First-principles data

compound, space group, system, method, remark, result, expt.
tetragonal CGe2Si3, I-4m2, -, PBE, doubtful, density of electronic states g(E) within roughly 0.2 eV on either side of the Fermi level 0.080 states/eV per atom, -
tetragonal FO4Rb3W, I4/mcm, -, r2SCAN, -, ε_inf 2.49; lowest optical phonon frequency ω_opt(Γ) 24 cm^-1; wavenumber of the highest vibrational mode at the Brillouin zone center with TO–LO splitting 945 cm^-1, -
KTaO3, Pm-3m, -3.6% biaxial strain in the (001) plane, RPBE, -, calculated band gap 2.29 eV, "unstrained KTaO3 (perovskite, Pm-3m): band gap = 3.5 eV (approximate)"
hexagonal CaO, P63/mmc, "temperature: 300, bands: hse06, carriers: holes, doping: 19", r²SCAN's bands fitted to HSE06's (with spin-orbit coupling), -, HSE06+SOC band gap of the bands used 5.17 eV, -
monoclinic BRbS3Tl2, P21/m, -, r²SCAN+rVV10, -, pressure coefficient of the mean refractive index 73.96 10⁻³ per GPa; maximum acousto-optical figure of merit n⁶p²/(ρv³) for longitudinal sound waves 272.9 10⁻¹⁵ s³/kg; maximum Brillouin figure of merit n⁷p²/(ρv) 3737.5 10⁻⁹ m² s/kg, -
NaNO2, Imm2, "+1% biaxial strain in the (010) plane, other dimensions held", GLLB-SC, -, effective mass of electrons 2.86 m_e, -
ilmenite-type MgGeO3, R-3, at 12 GPa, PBEsol, -, effective mass of electrons 0.36 m_e, -
orthorhombic Ge3O8Ti, Cmmm, -, PBEsol, -, ε(0) 24.5, -
YAgO2, R-3m, temperature: 300, r2SCAN, -, "r2SCAN Boltzmann-transport lattice thermal conductivity κ_l along the best-conducting direction at 300 K 20.33 W/m-K; average LTC at 300 K excluding isotope scattering, from r2SCAN Boltzmann transport calculations 15.99 W/m-K; four-phonon scattering rate of heat-carrying phonons normalized to their total rate at 300 K (Boltzmann equation, r2SCAN functional) 25 %; κ-weighted median phonon MFP (r2SCAN, BTE, 300 K) 50.7 nm", -
LaGaO3, R-3c, on the lattice of LaAlO3, r2SCAN, -, "⟨d_NN⟩ 2.011 Å; ⟨d_NN⟩ (Ga site, 6-fold coordination) 1.917 Å", -
cubic CuK3O, Pm-3m, -, HSE06, -, calculated lowest direct bandgap 1.56 eV, -
monoclinic Ag3NaSe2, C2/m, -, HSE06, -, calculated lowest direct bandgap 0.63 eV, -